{"formula": "Sn₄Ir₂Sr₃", "sg": "C2/m", "xc": "r2SCAN", "cell volume (18 atoms) [Å³]": 490.5, "volume per atom [Å³]": 27.25}
{"formula": "SnMgSeTe", "sg": "P6̄m2", "xc": "rev-vdW-DF2", "unit cell volume [Å³]": 285.5, "number of atoms in the cell": 8}